| Compound | Symmetry | Theory | Result |
|---|---|---|---|
| ScHfIn2 | Cmmm | r2SCAN | unit-cell volume 173.9 Å³; number of atoms in the cell 8; volume per atom 21.74 Å³ |
| Hg1 Se1 Sn1 Te1 | Pmc21, no. 26 | optB88-vdW | unit cell volume 243.5 Å³; number of atoms in the cell 8 |
| Rb2NaBi | P63/mmc | r2SCAN+D4 | volume of the unit cell 345.7 Å³; number of atoms in the cell 8 |
| Rh3 Si1 | I-4, no. 82 | r2SCAN | unit-cell volume (Z = 8) 430.7 Å³; volume per atom 13.46 Å³ |
| Al1 Rh2 V1 | I4/mmm, no. 139 | r2SCAN | unit cell volume 108.6 Å³; number of formula units Z 2; volume per atom 13.57 Å³ |
| Cu2CdGeTe3Se | Cm | r2SCAN+rVV10 | volume of the conventional unit cell (16 atoms) 428.0 Å³; volume per atom 26.75 Å³ |
| LiCaB9 | P4/mmm | r2SCAN | unit cell volume 216.9 Å³; number of formula units Z 2; volume per atom 9.860 Å³ |
| Tl2HgGeTe4 | I-42m | r2SCAN | unit cell volume 525.9 Å³; number of formula units Z 2 |
| Cd4Te3Se | Amm2 | BEEF-vdW | unit cell volume 598.4 Å³; number of atoms in the cell 16 |
| Be1 Cd3 Te4 | P3m1, no. 156 | PBEsol | volume of the conventional unit cell (8 atoms) 248.4 Å³ |
| Be(BF4)F | I212121 | r2SCAN+rVV10 | volume of the unit cell (Z = 4) 360.6 Å³ |
| F6 K1 Os1 | R-3, no. 148 | HSE06 | conventional cell volume (hexagonal axes) 387.8 Å³; number of atoms in the cell 24; volume per atom 16.16 Å³ |
| As2 Ga5 P3 | Imm2, no. 44 | r2SCAN | unit cell volume 424.1 Å³; number of atoms in the cell 20; volume per atom 21.21 Å³ |
| wurtzite GaAs | P63mc | PBE | volume of the unit cell (Z = 2) 94.80 Å³; volume per atom 23.70 Å³ |
| Al3 Ta1 Ti2 | Cmmm, no. 65 | r2SCAN+SOC | volume of the conventional unit cell (Z = 2) 193.8 Å³ |
| Co4 Ir2 Mo1 Nb1 | Cmmm, no. 65 | SevenNet-l3i5 (machine-learned potential) | cell volume (Z = 2) 208.3 Å³ |
| Pd1 Rh2 Zn3 | P4/mmm, no. 123 | r2SCAN+D3(BJ)-ATM | cell volume (6 atoms) 80.28 Å³ |
| O2 Re1 | I4/m, no. 87 | r2SCAN | volume of the conventional unit cell (Z = 8) 272.6 Å³ |
| Ca2Sn2SiGeO10 | C2 | SevenNet-0 (machine-learned potential) | unit cell volume 417.3 Å³; number of formula units Z 2; volume per atom 13.04 Å³ |
| Si2 Ti1 | P21/m, no. 11 | HSE06 | volume of the unit cell (6 atoms) 84.05 Å³ |
| Al3BN4 | P-43m | LDA | cell volume (8 atoms) 72.40 Å³; volume per atom 9.051 Å³ |
| SbRh3 | Pm-3m | LDA | cell volume V (4 atoms) 59.10 Å³ |
| LiCoS2 | P-3m1 | r2SCAN | unit cell volume 56.72 Å³; number of atoms in the cell 4 |
| Ga1 Nb1 O4 | I-4, no. 82 | r2SCAN | cell volume V 299.3 Å³; number of atoms in the cell 12; volume per atom 24.94 Å³ |